DFT results

RbKPuCl6 [Cc] | r2SCAN+U | total magnetic moment 4.00 μB per formula unit
LuMgAl [P-62m, No. 189] | DFT (r2SCAN) | total spin moment per formula unit 0.00 μB
PtNi [P-6m2, No. 187] | DFT (r2SCAN) | M_tot per f.u. 1.16 μ_B
Cs2KScF6 [Fm-3m] | DFT (r2SCAN) | total spin moment 0.00 μB/formula unit
AlHF2 [C2/c, No. 15] | r2SCAN+rVV10 | net magnetic moment 0.00 μB per formula unit
Sr3Fe2O4Cl2 [I4/mmm, No. 139] | PBEsol+SOC (remark: other calculations of this phase find no net moment) | net magnetic moment 6.70 μB per formula unit
Hf2Mo [I4/mmm, No. 139] | DFT (r2SCAN) | magnetic moment per formula unit 0.56 μB
CsPt6P2 [I4/mmm, No. 139] | DFT (r2SCAN) | total magnetic moment per formula unit 0.00 μB
chalcopyrite CuGaSe2 | DFT (r2SCAN) | M_tot per f.u. 0.00 μ_B
Cs2ZnVS4 [Fddd, No. 70] | r2SCAN+rVV10 | total magnetic moment 0.00 μB per formula unit
Co2AuSn [P4/mmm] | WC (remark: another spin order may be lower) | total spin moment per formula unit 1.20 μB
SrPuCl6 [R-3, No. 148] | r2SCAN+U | total magnetic moment 4.0 μB per formula unit
Zr3Ga [P42/n] | DFT (r2SCAN) (remark: the magnetic order is undecided) | total spin moment 0.31 μB per formula unit
TmBiO3 [R3c] | DFT (r2SCAN) (remark: 4f moments left out) | total spin moment 0.00 μB/formula unit
Co7Al [Fm-3m] | DFT (r2SCAN) | magnetic moment per formula unit 11.57 μB
TlF3 [Immm] | DFT (r2SCAN) | M_tot per f.u. 0.00 μ_B
TaNbMo2Co8 [P3m1, No. 156] | DFT (PBEsol) (remark: doubtful; another spin order may be lower) | magnetic moment per formula unit 1.15 μB
SmGdCrNiSi4 [Pmmn, No. 59] | DFT (r2SCAN) (remark: 4f moments left out) | net moment per formula unit 0.00 μB
Ba3PtAu2Al9 [P4/nmm, No. 129] | DFT (r2SCAN) | total magnetic moment 0.00 μB/formula unit
Ba2HoBiO6 [R-3, No. 148] | DFT (r2SCAN) (remark: 4f moments left out) | total magnetic moment 0.00 μB/formula unit
MgCoF4 [Cmmm, No. 65] | PBEsol+U (remark: another spin order may be lower) | magnetic moment per formula unit 3.0 μB
Ti3AlO [Pm-3m, No. 221] | DFT (r2SCAN) (remark: the magnetic order is undecided) | M_tot per f.u. 1.41 μ_B
TaMn5Al4 [P4/mmm] | DFT (PBEsol) (remark: other calculations of this phase find no net moment) | magnetic moment per formula unit 7.31 μB
HfCoSn [P-62m] | DFT (r2SCAN) | total spin moment 0.00 μB/formula unit